We ran Boltzmann equation in r2SCAN, with Zn's mass set to 24.3 on ordered Mg₀.₈Zn₀.₂Se [No. 160] (temperature: 300, mass of: Zn, mass: 24.3) and found that its wave-like tunneling fraction of the lattice thermal conductivity at 300 K from the Boltzmann transport equation in r2SCAN with the mass of one element altered is 0.91 %, its four-phonon contribution to the total scattering rate of heat-carrying phonons at 300 K with one element's mass modified (BTE, r2SCAN) is 15.2 %, its Λ_50 at 300 K (phonon BTE, r2SCAN, mass of one element changed) is 69.1 nm, its lattice thermal conductivity along the a axis at 300 K from the Boltzmann transport equation in r2SCAN with the atomic mass of one element changed is 18.97 W/(m K), its phonon thermal conductivity along the b axis at T = 300 K from r²SCAN Boltzmann transport calculations with the mass of one atomic species modified is 18.97 W/(m K) and its κ_ph ∥ c (300 K, phonon BTE, DFT-r2SCAN, modified mass for one element) is 15.87 W/(m K).
When CuGa2AsTe2 [I-4m2] (temperature: 300, mass of: Te, mass: 79.0) is calculated with Boltzmann equation in r2SCAN, with Te's mass set to 79, the wave-like tunneling fraction of the lattice thermal conductivity at 300 K from the Boltzmann transport equation in r2SCAN with the mass of one element altered is 0.96 %, the four-phonon contribution to the total scattering rate of heat-carrying phonons at 300 K with one element's mass modified (BTE, r2SCAN) is 10.4 %, the Λ_50 at 300 K (phonon BTE, r2SCAN, mass of one element changed) is 172.3 nm, the lattice thermal conductivity along the a axis at 300 K from the Boltzmann transport equation in r2SCAN with the atomic mass of one element changed is 14.81 W/(m K), the phonon thermal conductivity along the b axis at T = 300 K from r²SCAN Boltzmann transport calculations with the mass of one atomic species modified is 14.81 W/(m K) and the κ_ph ∥ c (300 K, phonon BTE, DFT-r2SCAN, modified mass for one element) is 10.03 W/(m K).
We ran Boltzmann equation in r2SCAN, with Mg's mass set to 112.4 on chalcopyrite MgSnP₂ (temperature: 300, mass of: Mg, mass: 112.4) and found that its wave-like tunneling fraction of the lattice thermal conductivity at 300 K from the Boltzmann transport equation in r2SCAN with the mass of one element altered is 0.48 %, its four-phonon contribution to the total scattering rate of heat-carrying phonons at 300 K with one element's mass modified (BTE, r2SCAN) is 11.8 %, its Λ_50 at 300 K (phonon BTE, r2SCAN, mass of one element changed) is 390.9 nm, its lattice thermal conductivity along the a axis at 300 K from the Boltzmann transport equation in r2SCAN with the atomic mass of one element changed is 24.52 W/(m K), its phonon thermal conductivity along the b axis at T = 300 K from r²SCAN Boltzmann transport calculations with the mass of one atomic species modified is 24.52 W/(m K) and its κ_ph ∥ c (300 K, phonon BTE, DFT-r2SCAN, modified mass for one element) is 26.67 W/(m K).
When lutetium scandium oxide [No. 185] (temperature: 300, mass of: Lu, mass: 88.9) is calculated with Boltzmann equation in r2SCAN, with Lu's mass set to 88.9, the wave-like tunneling fraction of the lattice thermal conductivity at 300 K from the Boltzmann transport equation in r2SCAN with the mass of one element altered is 7.88 %, the four-phonon contribution to the total scattering rate of heat-carrying phonons at 300 K with one element's mass modified (BTE, r2SCAN) is 4.6 %, the Λ_50 at 300 K (phonon BTE, r2SCAN, mass of one element changed) is 54.7 nm, the lattice thermal conductivity along the a axis at 300 K from the Boltzmann transport equation in r2SCAN with the atomic mass of one element changed is 9.93 W/(m K), the phonon thermal conductivity along the b axis at T = 300 K from r²SCAN Boltzmann transport calculations with the mass of one atomic species modified is 9.93 W/(m K) and the κ_ph ∥ c (300 K, phonon BTE, DFT-r2SCAN, modified mass for one element) is 8.97 W/(m K).